According to r2SCAN+rVV10, FrCuUTe₃ [Cmcm] has a net moment of 0.0 μB/atom.
At the DFT (r2SCAN) level, amorphous Zr62Si26Ti12 (remark: a learned potential made the glass) shows a harmonic heat capacity (100 K) of 0.211 J/(g K), a harmonic heat capacity (150 K) of 0.272 J/(g K), a harmonic heat capacity (200 K) of 0.303 J/(g K), a harmonic heat capacity (250 K) of 0.321 J/(g K), a harmonic heat capacity (300 K) of 0.331 J/(g K) and a harmonic heat capacity (400 K) of 0.342 J/(g K).
According to r2SCAN+rVV10, C:H glass (81 at.% C and 19 at.% H, 2.482 g/cm3) (remark: a learned potential made the glass; this method failed its lab check; its conductivities tend to be low) has a Allen-Feldman thermal conductivity (100 K) of 0.424 W/(m K), a Allen-Feldman thermal conductivity (150 K) of 0.777 W/(m K), a Allen-Feldman thermal conductivity (200 K) of 1.13 W/(m K), a Allen-Feldman thermal conductivity (250 K) of 1.44 W/(m K), a Allen-Feldman thermal conductivity (400 K) of 2.12 W/(m K) and a Allen-Feldman thermal conductivity (500 K) of 2.40 W/(m K).
According to r2SCAN + SOC, holes in C₄H₆FKN₂O₆S [P-1] (remark: The holes are so heavy that they may hop rather than move in bands, which the calculation assumes) has a highest power factor over relaxation time (300 K) of 3.0 ×10¹⁰ W/(m K² s).
At the r2SCAN with HSE06 band edges level, the H interstitial in dicalcium hexaborate [P2₁/c] (in the growth that favours it most) shows a formation energy with Fermi level in mid gap of 1.89 eV.
At the MACE-MPA-0 (machine-learned potential) level, Ti4Mn2Ir4NiPtAl4 [I-42m] shows a lowest optical phonon at the zone centre (negative if imaginary) of 82.05 cm⁻¹.
At the r2SCAN with HSE06 band edges level, As on S's site in skutterudite Co2Ge3S3 [R-3] (site 18f at 0.05 0.45 0.1) shows a transition level above valence band (0/-1) of 0.01 eV and a transition level below conduction band (0/-1) of 1.18 eV.
According to DFT (r2SCAN), BaUSi₂O₈ [Cmcm] has a mean Bader charge (Ba) of 1.72 e, a mean Bader charge (U) of 3.07 e, a mean Bader charge (Si) of 3.35 e and a mean Bader charge (O) of -1.44 e.
According to DFT (r2SCAN), LiZrNiIn [P4/nmm] has a volume of 17 Å³/atom.
At the DFT (r2SCAN) level, MgZr₂Cu [P4mm] shows a states at the Fermi level per eV per atom of its element (Zr 4d) of 0.54 and a states at the Fermi level per eV per atom of its element (Cu 3d) of 0.060.
According to r2SCAN + SOC, holes in ScCuSi [Pnma] (remark: The undoped crystal's own electrons and holes change the coefficient by 10 μV/K or more up to 10²¹ per cm³ at 300 K, up to 10²¹ at 600 K and up to 10²¹ at 900 K, and the second set's often at heavier doping and lower temperature too. Those values hang on the overlap, and on giving electrons and holes the same relaxation time. r2SCAN can close a real gap. HSE06 gives these bands no gap) has a Seebeck coefficient at 300 K (doping 1e+18 per cm³) of 9 μV/K, a Seebeck coefficient at 300 K (doping 1e+19 per cm³) of 9 μV/K, a Seebeck coefficient at 300 K (doping 1e+20 per cm³) of 9 μV/K and a Seebeck coefficient at 300 K (doping 1e+21 per cm³) of 11 μV/K.
According to DFT (PBEsol), Al₆As₅N [P31m] has a volume of 20 Å³/atom.
According to DFT (r2SCAN), a (101)-oriented Sc₄Mg₃Ni surface [P4/mmm] (a half layer of Mg termination above Sc and Mg) has a work function of 3.3 eV.
At the r2SCAN+rVV10 level, CuAuAl₂Te₄ [I-4] shows an elastic constant (C11) of 78.8 GPa, an elastic constant (C12) of 47.9 GPa, an elastic constant (C13) of 49.4 GPa, an elastic constant (C33) of 77.9 GPa, an elastic constant (C44) of 31.3 GPa and an elastic constant (C66) of 32.0 GPa.
At the DFT (r2SCAN) level, Mo₂Ag₂Cu [I4mm] shows a lattice constant a of 2.665 Å, a lattice constant c of 21.45 Å, a density of 10.27 g/cm³, a mean distance to the nearest neighbour of 2.665 Å, a shortest distance from Cu to its first shell of neighbours of 2.665 Å and a longest distance from Cu to its first shell of neighbours of 2.738 Å.
According to DFT (PBEsol), zirconium(III) nitride [P6₃/mmc] has a shear modulus of 175 GPa and a Young's modulus of 431 GPa. In experiments on ZrN (NaCl type, Fm-3m), the shear modulus is 159 GPa. In experiments on ZrN (fcc, Fm-3m), the Young's modulus is 510 GPa.
According to r2SCAN with HSE06 band edges, interstitial Ge in Ca2Ge7O16 [P-4b2] (remark: further charges may be stable) has a zero phonon line (hole capture at charge 0) of 3.46 eV, a relaxation energy (hole capture at charge 0) of 1.43 eV, a mean phonon energy (hole capture at charge 0) of 49 meV, a classical barrier to nonradiative capture (hole capture at charge 0) of 0.72 eV, an emission peak if radiative (hole capture at charge 0) of 2.03 eV and an emission width at 300 K (hole capture at charge 0) of 0.72 eV.
At the DFT (r2SCAN) level, InB₃N₃As [R3m] shows an energy of formation of 0.0 eV/atom.
At the DFT (r2SCAN) level, Y₆Ag₂Zn [Immm] shows an interband ε2 (3 eV) of 8.1 and an interband ε2 (5 eV) of 4.7.
According to DFT (r2SCAN), NiAuSe₂ [R-3m] has a states at the Fermi level of 0.29 per eV per atom.
According to hybrid DFT (HSE06), BaRu2SbP [I4mm] (on the lattice of BaRu2AsP) has a density of states within about 0.2 eV of the Fermi level of 0.272 states/eV per atom, a shear modulus (Hill average) of 52.43 GPa, a Young's modulus (Hill average) of 135.4 GPa, an elastic constant C11 of 209.1 GPa, an elastic constant C12 of 113.2 GPa and an elastic constant C13 of 84.94 GPa.
At the r2SCAN+rVV10 level, Na6MnTe4 [P63mc] shows a nearest neighbours (Mn–Te) of 2.71 Å and a nearest neighbours (Na–Te) of 3.03 Å.
According to r2SCAN+rVV10 with HSE06 band edges, Ga vacancy in GaGeTe [R-3m] (remark: further charges may be stable) has a transition level above valence band (0/-1) of 0.03 eV, a transition level below conduction band (0/-1) of 0.87 eV, a transition level above valence band (-1/-2) of 0.64 eV, a transition level below conduction band (-1/-2) of 0.26 eV, a transition level above valence band (-2/-3) of 0.67 eV and a transition level below conduction band (-2/-3) of 0.22 eV.
At the DFT (r2SCAN) level, HfPd₆Pt [P4/mmm] shows a plasma frequency of 4.02 eV, a rms Fermi velocity of 3.41 ×10⁵ m/s, a resistivity times mean free path of 12.9 ×10⁻¹⁶ Ω m², a lowest plasma frequency of 3.79 eV, a highest plasma frequency of 4.13 eV and a resistivity times mean free path along best axis of 12.9 ×10⁻¹⁶ Ω m².
According to PET-OMat-S (machine-learned potential), Sr2ZnCd3Ga2Si2 [C2] has a lowest optical phonon at the zone centre (negative if imaginary) of 60.26 cm⁻¹.
According to DFT (r2SCAN), Eu₃Ni₄Ga₄ [I-43m] (remark: metallic, and in good metals electrons carry most of the heat) has a bulk over shear modulus of 2.26, a longitudinal sound speed of 4.15 km/s, a transverse sound speed of 2.19 km/s, a mean sound speed of 2.44 km/s, a Debye temperature of 275 K and a minimum lattice thermal conductivity of 0.68 W/(m K).
According to HSE12, Mn₃PtN [P-4m2] has a calculated band gap of 0.0 eV.
According to r2SCAN with HSE06 band edges, K vacancy in K2LiAlH6 [R-3m] (site 6c at 0 0 0.29) (remark: further charges may be stable) has a zero phonon line (electron capture at charge 0) of 3.08 eV, a relaxation energy (electron capture at charge 0) of 1.75 eV, a mean phonon energy (electron capture at charge 0) of 114 meV, a lower bound on the Huang Rhys factor (electron capture at charge 0) of 15.4, a classical barrier to nonradiative capture (electron capture at charge 0) of 0.25 eV and an emission peak if radiative (electron capture at charge 0) of 1.33 eV.
According to r2SCAN with hybrid band edges, amorphous Ge0.8Sc0.2O1.9 on 4H-SiC (remark: a learned potential made the glass; this method failed a lab check: barrier for electrons) has an electron barrier of -0.097 eV.
At the r2SCAN+U+rVV10 level, Ta₂VF₁₂ [P-1] shows an elastic constant (C45) of 0.4 GPa, an elastic constant (C46) of -0.3 GPa and an elastic constant (C56) of -5.9 GPa.
At the r2SCAN+U level, MnVO₄ [P2₁] shows a net moment of 0.7 μB/atom.
At the DFT (r2SCAN) level, Pd₂Cu₃Ag [P4/mmm] shows a field gradient Vzz (Pd) of 0.77 ×10²¹ V/m², a field gradient's asymmetry (Pd) of 0.00, a quadrupole coupling size (Pd) of 12.3 MHz, a highest NQR line (Pd) of 3.69 MHz, a field gradient Vzz (Ag) of -3.34 ×10²¹ V/m² and a field gradient's asymmetry (Ag) of 0.00.